| Formula | Symmetry | Theory | Result |
|---|---|---|---|
| TlAgF6 | R-3 | r2SCAN meta-GGA | total magnetic moment per formula unit 0.00 μB |
| TlHgInTe4 | I-4, tetragonal | r2SCAN meta-GGA | total magnetic moment 0.00 μB per formula unit |